At the r²SCANh level, Al₆GaIn₈AgO₂₄ (Amm2, orthorhombic) shows a formation energy per atom of -2.27 eV/atom.